Calculated properties

compound; symmetry; system; method; remark; result; observed
Sc6InS3; P21/m; -; DFT (r2SCAN); -; "energy above the ground-state hull 94 meV atom⁻¹; energy of cohesion 4.88 eV per atom; Fermi-level density of states 0.57 per eV per atom; γ_bare 13.3 mJ/(mol K²); density ρ 3.86 g/cc"; -
BaTi15C12O6; P-31m; element: Ba; a learned potential, harmonic, on a structure that the potential relaxed and DFT didn't; -; "edge ratio ν_high/ν_low of the lowest-lying vibrational band gap predicted by an ML potential (1 for a gapless spectrum) 1; vibrational zero-point energy calculated with a machine learning force field 80.3 meV atom⁻¹; S_vib (298 K, MLIP) 469 J/(mol K); barium phonon band centre from a machine-learned interatomic potential 94 cm-1; rms displacement of Ba along one axis at 298 K from a machine-learned potential 0.092 angstrom"; -
LaPd3As2; C2/m; -; DFT (r2SCAN); -; "energy above the ground-state hull 0.0 meV atom⁻¹; energy of cohesion 4.59 eV per atom; Fermi-level density of states 0.41 per eV per atom; γ_bare 5.82 mJ/(mol K²); density ρ 9.02 g/cc"; -
Zr5Al3; I4/mcm; -; PET-OMat, by thermodynamic integration; -; "melting point predicted by a universal machine-learning interatomic potential 1502 K; uMLIP-predicted latent heat of melting 135.2 kJ/mol; solid-to-liquid volume change predicted by a foundation-model potential 1.7 %"; Zr5Al3 (phase not stated): melting point = 1395 °C (incongruent)
K2CdAu4S4; Ibam; -; DFT (r2SCAN); -; "C_v(50 K) 131 J/(mol K); C_v(100 K) 189 J/(mol K); C_v(200 K) 241 J/(mol K); C_v(298 K) 257 J/(mol K); C_v(600 K) 270 J/(mol K); C_v(1000 K) 273 J/(mol K)"; -
Pd8InSb2; C2/m; -; DFT (r2SCAN); -; "energy above the ground-state hull 43 meV atom⁻¹; energy of cohesion 4.10 eV per atom; Fermi-level density of states 0.37 per eV per atom; γ_bare 9.5 mJ/(mol K²); density ρ 10.91 g/cc; spin-orbit-corrected formation energy per atom -0.432 eV per atom"; -
melt-quenched amorphous Si–Al–Zr–O (19.7 at.% Si, 11.3 at.% Al, 4.2 at.% Zr and 64.8 at.% O); -; -; r2SCAN+rVV10; a learned potential made the glass; "vibrational entropy at room temperature 1.78 k_B per atom; phonon zero-point energy 96.0 meV atom⁻¹"; -
melt-quenched amorphous Hf–Al–Sc–O–N (24.6 at.% Hf, 10.2 at.% Al, 6.1 at.% Sc, 29.5 at.% O and 29.5 at.% N); -; -; r2SCAN+rVV10; a learned potential made the glass; "vibrational entropy at room temperature 2.25 k_B per atom; phonon zero-point energy 73.2 meV atom⁻¹"; -